DFT-r2SCAN gives tetragonal LiBe2AlS4 (I-42m, #121) an electron effective mass m_n* (density of states) of 0.47 mₑ, a 300 K effective density of conduction-band states N_C of 8.1e+18 per cm³, an energy separation between the two lowest conduction bands of 0.00 eV, a hole effective mass m_h* of 1.0 mₑ, a m_dh* of 2.8 mₑ and a N_V (300 K) of 1.2e+20 per cm³.